{"compound": "EuZrSe3", "space_group": "Pnma", "method": "r2SCAN", "minimum Zr–Se interatomic distance [Å]": 2.60, "minimum Eu–Se interatomic distance [Å]": 3.10}
{"compound": "KBe2AsH2", "space_group": "Cmcm", "method": "r2SCAN", "formation energy relative to the convex hull [meV atom⁻¹]": 0.0, "crystal binding energy relative to isolated atoms [eV per atom]": 3.06, "ρ_calc [g/cc]": 2.35}